First-principles data

Q: What does r²SCAN give for Na2Cu2CrTe4 (C2/m)?
A: The DOS within ~0.2 eV of EF is 0.281 states/eV per atom, the degree of spin polarisation around EF is 6.53 % and the largest local magnetic moment (spin contribution) is 3.312 μB.

Task: estimate the r²SCAN result for Sr3FeN3 (P63/m) (at 300 K).
Answer: 50% thermal conductivity accumulation frequency 44 cm-1 and 90% thermal conductivity accumulation frequency 118 cm-1

Task: estimate the r²SCAN+rVV10 result for I41/a CaZnF4(112) on Pmn21 Ag3PS4(010).
Answer: work of interfacial separation 0.517 J/m², shortest interatomic distance across the interface 2.39 Å and interface dipole 0.312 eV

Q: What does PBEsol+DMFT give for Co1 In1 Sc2 (P4/mmm, No. 123) ((100) biaxial strain, ε∥ = -1.5%, ε⊥ = 0)?
A: The highest long-lived on-site d-electron moment in the paramagnetic (PM) phase is 0.547 μB, the largest instantaneous d-electron local moment is 1.509 μB and the mass enhancement m*/m is 1.692.